We ran SevenNet-l3i5 (machine-learned potential) on Cd<sub>3</sub>In<sub>3</sub>P<sub>3</sub>Se<sub>2</sub>S [No. 8] (at p = 1 GPa) and found that its wavenumber of the lowest-lying optical phonon at the Brillouin zone centre (negative if imaginary) is 45.28 1/cm.
When a neutral aluminum-on-arsenic antisite (Al<sub>As</sub>) in Al<sub>2</sub>PAs [No. 29] (32 atoms per supercell, pure elements as reference) is calculated with HSE06, the formation energy E<sub>f</sub> is 2.61 eV.